Calculated properties

UPt$_2$Al$_3$ [P6/mmm, no. 191]
functional: HSE06 hybrid DFT
remark: not the ground state; doubtful
volume of the conventional unit cell: 106.2 Å³
number of atoms in the cell: 6

GeSb2Se2Te2 [I-4m2]
functional: DFT (PBEsol)
volume of the conventional unit cell: 397.2 Å³
number of atoms in the cell: 14
volume per atom: 28.37 Å³

Na$_5$FCl$_4$ [I4/mmm, no. 139]
functional: DFT (PBEsol)
volume of the conventional unit cell: 443.8 Å³
number of formula units Z: 2

HfS$_2$Br$_2$ [C2/m, no. 12]
functional: r2SCAN+D3(BJ)
volume of the conventional unit cell (Z = 4): 515.8 Å³

CsFeSe$_2$ [I-4m2, no. 119]
functional: r2SCAN+rVV10
volume of the conventional unit cell (8 atoms): 228.8 Å³
volume per atom: 28.60 Å³

TiVN2 [R-3m]
functional: DFT (PBEsol)
volume of the conventional unit cell (hexagonal axes): 106.4 Å³
number of formula units Z: 3

Zn$_4$Se$_3$S [P-43m, no. 215]
functional: PET-MAD-S 1.6 (machine-learned potential)
volume of the conventional unit cell: 175.4 Å³
number of formula units Z: 1

PtRuNi$_2$Si$_4$ [Pm, no. 6]
functional: DFT (PBEsol)
volume of the conventional unit cell (8 atoms): 104.2 Å³
volume per atom: 13.03 Å³